DFT results

formula & symmetry & case & method & remark & result \\
\hline
amorphous C40H38Si22 at 1.772 g/cm³ & - & - & r2SCAN with HSE06's shift & a learned potential made the glass; this method failed a lab check: refractive index & refractive index at 633 nm 2.047 \\
Mn$_{0.375}$Mg$_{0.625}$Te & P6$_{3}$mc & configurationally random alloy & r2SCAN+rVV10 & - & mean sizes of spin moments in atomic spheres (Mn) 4.39 μB \\
intermetallic ScNbRuRh & F$\bar{4}$3m & - & HSE12s & - & density of states within about 0.4 eV of the Fermi level 0.688 states/eV per atom \\
cobalt sulfide (Co$_{2}$S$_{3}$) & P$\bar{3}$1c & - & DFT-r2SCAN & - & volume 14.8 Å³ per atom \\
MgCrSF$_{5}$ & P$\bar{1}$ & - & r2SCAN+U and HSE06 & - & strongest infrared line 518 cm-1; strongest infrared line's intensity 453 km/mol; total infrared intensity 2757 km/mol; highest polar longitudinal frequency 650 cm-1 \\
iridium aluminum oxide (IrAlO$_{4}$) & Cmmm & - & DFT-r2SCAN & doubtful & electron-phonon coupling constant λ 0.145; electrons' mean free path at 300 K 11.02 nm \\
actinium gold oxide (Ac$_{2}$AuO$_{2}$) & I4/mmm & - & DFT-r2SCAN & - & electrons per atom (filled shells, O 2p) 4.6; band centre from the Fermi level (filled shells, O 2p) -4.63 eV \\
AlB3N4 & P-4m2 & at 6 GPa & DFT-HSE06 & - & calculated band gap 4.75 eV \\
actinium aluminum vanadium sulfide (Ac$_{3}$AlVS$_{7}$) & P6$_{3}$ & - & DFT-r2SCAN & - & formation energy -2.14 eV per atom \\
SrRh$_{2}$B$_{2}$N & I4/mmm & - & DFT-r2SCAN & - & mean Bader charge (Sr) 1.45 e; mean Bader charge (Rh) -0.45 e; mean Bader charge (B) 0.82 e; mean Bader charge (N) -2.20 e \\
Ag2CdSiTe4 & I-42m & electrons & r2SCAN + spin-orbit coupling & The undoped crystal's own electrons and holes change the coefficient by 10 μV/K or more up to 10¹⁸ per cm³ at 900 K, and the second set's often at heavier doping and lower temperature too. Those values hang on the gap, and on giving electrons and holes the same relaxation time. r2SCAN usually makes a gap too narrow. HSE06 gives these bands a gap of 0.90 eV & highest power factor over relaxation time (300 K) 4.1 ×10¹⁰ W/(m K² s); highest power factor over relaxation time (600 K) 14 ×10¹⁰ W/(m K² s); highest power factor over relaxation time (900 K) 26 ×10¹⁰ W/(m K² s) \\
TlAgNpSe3 & Cmcm & - & r2SCAN+rVV10 & - & largest spin moment within a sphere 3.11 μB \\
PtSnS4 & P2/m & electrons & r2SCAN + spin-orbit coupling & The undoped crystal's own electrons and holes change the coefficient by 10 μV/K or more up to 10¹⁸ per cm³ at 900 K, and the second set's often at heavier doping and lower temperature too. Those values hang on the gap, and on giving electrons and holes the same relaxation time. r2SCAN usually makes a gap too narrow. HSE06 gives these bands a gap of 1.82 eV & Seebeck coefficient at 600 K (doping 1e+18 per cm³) -680 μV/K; Seebeck coefficient at 600 K (doping 1e+19 per cm³) -482 μV/K; Seebeck coefficient at 600 K (doping 1e+20 per cm³) -291 μV/K; Seebeck coefficient at 600 K (doping 1e+21 per cm³) -133 μV/K \\
Ti$_{6}$SiAs$_{2}$ & P$\bar{6}$2m & - & DFT-r2SCAN & - & elastic constant (C11) 268 GPa; elastic constant (C12) 110 GPa; elastic constant (C13) 86.4 GPa; elastic constant (C33) 232 GPa; elastic constant (C44) 91.9 GPa \\
MgCu2-type SrAl$_{2}$ & - & - & DFT-r2SCAN & - & states at the Fermi level per eV per atom of its element (Sr 4d) 0.43; states at the Fermi level per eV per atom of its element (Al 3p) 0.35 \\
zirconium palladium aluminum antimonide (Zr$_{2}$Pd$_{2}$AlSb) & I$\bar{4}$2d & - & HSE06 + spin-orbit coupling & - & undoped conductivity over relaxation time (a, 600 K) 0.0070 ×10¹⁸ per Ω m s; undoped conductivity over relaxation time (a, 900 K) 0.17 ×10¹⁸ per Ω m s; undoped conductivity over relaxation time (c, 600 K) 0.0051 ×10¹⁸ per Ω m s; undoped conductivity over relaxation time (c, 900 K) 0.13 ×10¹⁸ per Ω m s \\